In the lab, AlP (zincblende, F-43m) shows a standard entropy of 47.3 J/(mol K) (298.15 K). With PET-OMAD-S (machine-learned potential), we obtain for wurtzite AlP (space group P63mc) an entropy at 298.15 K of 43.92 J/(mol K).